Computed values

crystal  functional  remark  result
CdTe with 8% MgTe, doped with 10^17 cm⁻³ Na, grown at 800 °C with anion share 0.65  HSE (33% exact exchange) defect energies in mass action  -  log10 of the p-type carrier density in 1/cm³ 16.79; log10 dopant solubility [cm^-3] 19.34; dopant supersaturation -0.492 eV
BAs, doped with 10^19.1 cm⁻³ Be, grown at 900 °C with anion share 0.5  Ours   (r²SCAN)  -  log10 of the p-type carrier density in 1/cm³ 19.10; E_A − E_V 0.0464 eV; log10 dopant solubility [cm^-3] 19.52; dopant supersaturation -0.201 eV
SnS containing 10^20.4 Tl atoms/cm³, grown at 700 °C and anion richness 1 (0 = anion-poor, 1 = anion-rich)  Ours   (r²SCAN)  -  log10 of the p-type carrier density in 1/cm³ 20.53; compensating charge density (log10 of the value in cm⁻³) 17.18; log10 dopant solubility [cm^-3] 20.64; dopant supersaturation -0.100 eV
MoS2 grown in a hydrogen ambient (10^−4 bar, 1100 °C, anion share 1) with Ta at a doping level of 10^18.5 cm⁻³ and given a post-growth anneal at 675 °C  Ours   (r²SCAN)  hydrogen from H2 or its compound with the anion, whichever gives it the lower chemical potential  log10 of the p-type carrier density in 1/cm³ 18.02; log10 dopant solubility [cm^-3] 20.65; dopant supersaturation -1.08 eV
CdTe containing 10^20.5 Cu atoms/cm³, grown at 900 °C and anion richness 0.9 (0 = anion-poor, 1 = anion-rich)  VASP (PBEsol with hybrid band edges)  -  log10 of the p-type carrier density in 1/cm³ 17.75; E_A − E_V 0.143 eV; log10 dopant solubility [cm^-3] 19.72; dopant supersaturation 0.131 eV
InAs–GaAs alloy (47% GaAs) doped with Zn to 10^19.3 cm⁻³, grown at 600 °C, anion share 0.9 and a hydrogen partial pressure of 10^−1 bar, with a post-growth anneal at 400 °C  HSE (33% exact exchange) defect energies with PBEsol corrections in mass action  -  log10 of the p-type carrier density in 1/cm³ 19.30; compensating charge density (log10 of the value in cm⁻³) 17.34
GaAs, doped with 10^20.46 cm⁻³ Be, grown at 900 °C with anion share 0.53  VASP (PBEsol)  -  log10 of the p-type carrier density in 1/cm³ 20.46; log10 dopant solubility [cm^-3] 20.80; dopant supersaturation -0.234 eV
CuInSe2 grown at 950 °C (anion share 0.8, Cu share 0.5) with Mg at a doping level of 10^18 cm⁻³  VASP (PBEsol with hybrid band edges)  -  log10 of the p-type carrier density in 1/cm³ 13.03; compensating charge density (log10 of the value in cm⁻³) 20.6
ZnS with 15% ZnSe, doped with 10^17 cm⁻³ Na, grown at 775 °C with anion share 1 and 10^−1 bar of hydrogen, annealed at 500 °C  Ours   (r²SCAN)  hydrogen from H2 or its compound with the anion, whichever gives it the lower chemical potential  log10 of the p-type carrier density in 1/cm³ 16.82; dopant supersaturation -0.150 eV
CuBr containing 10^15 Li atoms/cm³, grown at 150 °C and anion richness 1 (0 = anion-poor, 1 = anion-rich)  VASP (PBEsol with hybrid band edges)  -  log10 of the p-type carrier density in 1/cm³ 15.38; compensating charge density (log10 of the value in cm⁻³) 18.91; dopant supersaturation -0.581 eV
SnO, doped with 10^19.7 cm⁻³ Na, grown at 400 °C with anion share 1  Ours   (r²SCAN)  -  log10 of the p-type carrier density in 1/cm³ 19.72; log10 dopant solubility [cm^-3] 19.53; dopant supersaturation 0.0426 eV
SnSe containing 10^18.65 Na atoms/cm³, grown at 400 °C and anion richness 1 (0 = anion-poor, 1 = anion-rich)  Ours   (r²SCAN)  -  log10 of the p-type carrier density in 1/cm³ 19.74; E_A − E_V 0.00104 eV; compensating charge density (log10 of the value in cm⁻³) 12.32; log10 dopant solubility [cm^-3] 20.18; dopant supersaturation -0.300 eV
WS2 containing 10^20.65 Nb atoms/cm³, grown at 1100 °C and anion richness 0.92 (0 = anion-poor, 1 = anion-rich)  Ours   (r²SCAN)  -  log10 of the p-type carrier density in 1/cm³ 20.65; E_A − E_V 0.110 eV; log10 dopant solubility [cm^-3] 20.83; dopant supersaturation -0.142 eV
GaP containing 10^18.5 Zn atoms/cm³, grown at 1000 °C and anion richness 0.7 (0 = anion-poor, 1 = anion-rich)  HSE (33% exact exchange) defect energies in mass action  -  log10 of the p-type carrier density in 1/cm³ 18.34; log10 dopant solubility [cm^-3] 19.43; dopant supersaturation -0.471 eV
CuI grown at 180 °C with anion share 0.72, incorporating 10% CuBr and 10^15 sulfur atoms per cm³  VASP (PBEsol with hybrid band edges)  -  log10 of the p-type carrier density in 1/cm³ 18.36; E_A − E_V 0.354 eV; compensating charge density (log10 of the value in cm⁻³) 16.41; log10 dopant solubility [cm^-3] 16.36; dopant supersaturation -0.0617 eV
GaAs grown at 1000 °C with anion share 0.6, incorporating 25% GaP and 10^19.3 zinc atoms per cm³  HSE (33% exact exchange) defect energies in mass action  -  log10 of the p-type carrier density in 1/cm³ 19.15; log10 dopant solubility [cm^-3] 20.19; dopant supersaturation -0.437 eV
GaAs grown at 600 °C with anion share 0.42, incorporating 35% AlAs and 10^17.55 magnesium atoms per cm³  VASP (PBEsol with hybrid band edges)  -  log10 of the p-type carrier density in 1/cm³ 17.48; E_A − E_V 0.0334 eV; compensating charge density (log10 of the value in cm⁻³) 15.64; dopant supersaturation 0.0240 eV
BAs–BP alloy (15% BP) doped with Be to 10^18.83 cm⁻³, grown at 900 °C, anion share 0 and a hydrogen partial pressure of 10^−1 bar, with a post-growth anneal at 600 °C  VASP (PBEsol)  -  log10 of the p-type carrier density in 1/cm³ 18.83; dopant supersaturation -0.395 eV
CuI containing 10^15 Zn atoms/cm³, grown at 200 °C and anion richness 0.85 (0 = anion-poor, 1 = anion-rich)  HSE (33% exact exchange) defect energies in mass action  -  log10 of the p-type carrier density in 1/cm³ 20.24
aluminum-doped germanium with a dopant concentration of 10^18.1 cm⁻³, grown at 650 °C under a hydrogen partial pressure of 10^−1 bar and subsequently annealed at 300 °C  VASP (PBEsol with hybrid band edges)  -  log10 of the p-type carrier density in 1/cm³ 18.10
CuScO2 grown at 1100 °C (anion share 0.8, Cu share 1) with Mg at a doping level of 10^20.4 cm⁻³  VASP (PBEsol with hybrid band edges)  -  log10 of the p-type carrier density in 1/cm³ 17.86; compensating charge density (log10 of the value in cm⁻³) 20.37; log10 dopant solubility [cm^-3] 20.81; dopant supersaturation -0.211 eV
ZnTe containing 10^19.33 P atoms/cm³, grown at 800 °C and anion richness 0.25 (0 = anion-poor, 1 = anion-rich)  VASP (PBEsol with hybrid band edges)  -  log10 of the p-type carrier density in 1/cm³ 19.31; E_A − E_V 0.0447 eV; compensating charge density (log10 of the value in cm⁻³) 17.94; dopant supersaturation 0.187 eV
GaSe, doped with 10^18.05 cm⁻³ Cd, grown at 900 °C with anion share 1  HSE06 defect energies in mass-action equilibrium  -  log10 of the p-type carrier density in 1/cm³ 16.42; compensating charge density (log10 of the value in cm⁻³) 15.79
B-doped Si (10^19.23 cm⁻³) grown at 1100 °C  HSE with exchange set by host (25% Si, 33% Ge)  -  log10 of the p-type carrier density in 1/cm³ 19.23; dopant supersaturation -0.113 eV